Simulation summary

W$_{26}$C$_{27}$ [P$\bar{6}$m2]
functional: r2SCAN
K$_0$: 383 GPa

Bi$_2$PbS$_4$ [Pnma]
functional: revPBE
remark: it relaxed far from the starting structure
G$_{iso}$: 12.3 GPa
E$_{iso}$: 31.1 GPa
effective isotropic Poisson ratio: 0.263
C11: 29.3 GPa
C12: 8.1 GPa
C13: 0.0 GPa

Co3Pt2 [Fdd2]
functional: r2SCAN
N_3d(E$_F$) of Co in states/(eV·Co atom): 0.94
N_5d(E$_F$) of Pt in states/(eV·Pt atom): 0.30

delta-GaSe, sheared by +3% between the [1$\bar{1}$00] and [11$\bar{2}$0] axes
functional: GLLB-SC
remark: doubtful
effective mass of electrons: 0.14 m0
lab value: unstrained GaSe (phase not stated): electron mass = 0.5 m_e (in the basal plane)

Pt$_3$NbTi$_2$ [Amm2]
functional: BEEF-vdW
electronic density of states near the Fermi level (within about 0.2 eV): 0.845 states/eV per atom

amorphous Sb53Te28S19
functional: r2SCAN+rVV10
remark: a learned potential made the glass
density (d): 5.479 g/cc
elastic modulus (E): 22.898 GPa
⟨CN⟩: 2.660
mean bond distance: 2.783 Å
formation energy per atom (E$_{form}$): -0.025 eV atom⁻¹

Ga$_6$Rh$_4$Ca [P$\bar{6}$m2]
functional: r2SCAN
N(E$_F$): 0.33 per eV per atom

MnPd9Al2 [P4/mmm]
functional: r2SCAN
calculated band gap E$_g$: 0.00 eV

Ru$_2$Mg$_2$Si [P4/mbm]
functional: r2SCAN
average Bader charge of Mg: 1.57 e
average Bader charge of Ru: -1.73 e
average Bader charge of Si: 0.32 e

Ag$_5$Br$_6$ [C2/m]
functional: r2SCAN+rVV10
N_4d(E$_F$) of Ag in states/(eV·Ag atom): 0.31
N_4p(E$_F$) of Br in states/(eV·Br atom): 0.41

PdAcCsO$_3$ [C2/m]
functional: r2SCAN
formation energy relative to the convex hull: 0.0 meV atom⁻¹
E$_{coh}$: 4.93 eV atom⁻¹
theoretical density: 7.53 g/cc
heat of formation with spin-orbit effects included: -2.125 eV atom⁻¹

AuRu$_2$Nb$_3$ [P4/mmm]
functional: r2SCAN
N_4d(E$_F$) of Nb in states/(eV·Nb atom): 0.94
N_4d(E$_F$) of Ru in states/(eV·Ru atom): 0.51
N_5d(E$_F$) of Au in states/(eV·Au atom): 0.18

ScPd2Ga on ZnO(000-1)
functional: r2SCAN
interfacial energy: -3.11 J/m^2

Sn$_4$Pd$_3$La$_2$Ge [P$\bar{4}$m2]
functional: r2SCAN
density of states at the Fermi level with spin-orbit coupling: 0.46 per eV per atom

Cs2TlMn2Cl7 [I4/mmm]
functional: r2SCAN+U+rVV10
effective mass of electrons: 4.40 m0

AlMg$_2$CuSe$_4$(110) [I$\bar{4}$2m], Mg$_2$Se$_2$-terminated, with CuAlSe$_2$ beneath, from the bulk band edges
functional: r2SCAN
E$_{vac}$ − E$_{CBM}$: 3.48 eV